Na3SiTe3 in P21/c; r2SCAN+rVV10; electron effective mass along [010]: 0.48 m0; effective mass of electrons along the ab-plane normal: 0.75 m0; effective electron mass in the a direction: 1.1 m0
V4CrMn in No. 123, +2.4% biaxial strain parallel to (100); TASK; D(E) averaged from about 0.2 eV below to about 0.2 eV above E_F: 0.785 states/eV per atom
CdI2-type SiS2 in P-3m1, temperature: 300, bands: hse06, carriers: holes, doping: 19; strained cells' levels (r2SCAN, without spin-orbit coupling); hole deformation potential Ξ_h: 4.1 eV
film of Pb(111) on AlN(11−20); r2SCAN+rVV10 (remark: this method failed its lab check); ideal work of separation (W_sep): 0.65 J/m2; work of adhesion (limited to the metal's work of cohesion): 0.65 J/m2; wetting angle: 66 degrees
FrICl2 in No. 166; HSE; computed VBM–CBM gap: 3.29 eV
YNi3Zn9 in No. 12; r²SCAN; average volume per atom: 14.0 Å³/atom
Pt6Cu2In in P42/mnm; r²SCAN; mean atoms-in-molecules (AIM) basin volume for Pt: 16.7 Å^3; mean atoms-in-molecules (AIM) basin volume for Cu: 10.6 Å^3; mean atoms-in-molecules (AIM) basin volume for In: 13.0 Å^3
ZnGeN2 in No. 14, holes; HSE06 + spin-orbit coupling; absolute Seebeck coefficient S(T = 600 K) at doping level N = 1e+18 cm⁻³: 707 μV/K; absolute Seebeck coefficient S(T = 600 K) at doping level N = 1e+19 cm⁻³: 509 μV/K; absolute Seebeck coefficient S(T = 600 K) at doping level N = 1e+20 cm⁻³: 313 μV/K; absolute Seebeck coefficient S(T = 600 K) at doping level N = 1e+21 cm⁻³: 138 μV/K
YSc2N3 in No. 71; r²SCAN; mass-specific isochoric heat capacity at 298 K: 0.534 J/g·K
Sc2AgSn3 in No. 15; r²SCAN; spectral reflectance R(λ) at 450 nm: 57 %; spectral reflectance R(λ) at 550 nm: 60 %; spectral reflectance R(λ) at 633 nm: 60 %; spectral reflectance R(λ) at 650 nm: 60 %
MgMn2MoO6 in Ibca; r2SCAN+U; largest site-resolved magnetic moment: 3.53 Bohr magnetons; spontaneous magnetization: 1.06 T; magnitude of the spin polarization at the Fermi level: 100 %; energy gain of the FM state over the most stable alternative spin configuration: 15 meV per magnetic atom
CsCePo2 in R-3m; r2SCAN+rVV10; electron band mass: 20.00 m0